DFT results

1. intermetallic Np3Zr3Ru4Pb2 in P4/mmm: GGA-PBE unit cell volume (12 atoms) 251.8 Å³
2. AuSnSb in F-43m: optPBE-vdW unit cell volume (Z = 4) 326.8 Å³
3. CsK2Cu2Cl7 in Cmcm: r²SCAN+rVV10 unit cell volume 1212 Å³, number of atoms in the cell 48, volume per atom 25.25 Å³
4. Y6SiGe5 in C2: SevenNet-l3i5 (machine-learned potential) unit cell volume (24 atoms) 546.9 Å³